Calculated properties

Compound & Space group & Method & Result \\
\hline
Cu$_{2}$NiIn & F$\bar{4}$3m & r2SCAN & volume of the unit cell 213.7 Å³; number of formula units Z 4; volume per atom 13.36 Å³ \\
Sc$_{6}$SnAs$_{2}$Te$_{3}$ & C2/m & r2SCAN & volume of the unit cell (24 atoms) 572.6 Å³; volume per atom 23.86 Å³ \\